First-principles data

r²SCAN+U predicts that Li₄Fe₃Sb(PO₄)₄ (No. 1) has a net μ_spin (SOC) of 3.00 μB per formula unit.
r2SCAN meta-GGA gives Ti₄AuC₂S (No. 187) a net μ_spin (SOC) of 0.31 μB per formula unit.
r2SCAN meta-GGA predicts that Sc₆RuSb₂ (No. 189) has a net μ_spin (SOC) of 0.57 μB per formula unit.
r²SCAN+U predicts that TlFe2SnO6 (P1) has a net μ_spin (SOC) of 0.99 μB per formula unit.
r2SCAN meta-GGA predicts that Pa₂IrS₆ (No. 14) has a net μ_spin (SOC) of 0.79 μB per formula unit.
r2SCAN meta-GGA gives SrPa₉O₂₀ (No. 2) a net μ_spin (SOC) of 5.75 μB per formula unit.
r2SCAN meta-GGA gives La5Pb3I (P63/mcm) a net μ_spin (SOC) of 2.08 μB per formula unit.
r²SCAN+rVV10 gives Ba6BiSe4 (Cmcm) a net μ_spin (SOC) of 0.95 μB per formula unit.
r²SCAN+U gives Nb₉WO₂₅ (No. 5) a net μ_spin (SOC) of 0.94 μB per formula unit.
r2SCAN meta-GGA predicts that Nb₃P₆TeO₂₄ (No. 146) has a net μ_spin (SOC) of 0.99 μB per formula unit.
r2SCAN meta-GGA predicts that La₃AgSn (No. 12) has a net μ_spin (SOC) of 0.72 μB per formula unit.
r2SCAN meta-GGA predicts that Ba₃YHf₂O₉ (No. 164) has a net μ_spin (SOC) of 0.99 μB per formula unit.
r2SCAN meta-GGA gives CaCo4Sn4Ge2 (I-42m) a net μ_spin (SOC) of 0.15 μB per formula unit.
r2SCAN meta-GGA gives NbPd12Au3 (P4/mmm) a net μ_spin (SOC) of 0.77 μB per formula unit.
r2SCAN meta-GGA gives Fr2ThF7 (C2/c) a net μ_spin (SOC) of 0.99 μB per formula unit.
r2SCAN meta-GGA predicts that La5AuIn4 (P4/mmm) has a net μ_spin (SOC) of 0.27 μB per formula unit.
r2SCAN meta-GGA predicts that L12 Pd₃Au has a net μ_spin (SOC) of 0.00 μB per formula unit.
r2SCAN meta-GGA predicts that Pb2Sb2O7 (Fd-3m) has a net μ_spin (SOC) of 0.22 μB per formula unit.